First-principles data

Zr5BSb3 in #193 was studied in DFT (r2SCAN), where its cell volume V (Z = 2) equals 361.6 Å³. Ti2HfCN2 in #139 was studied in PET-OMAD-S (machine-learned potential), where its cell volume V equals 124.2 Å³ and its number of formula units Z equals 2.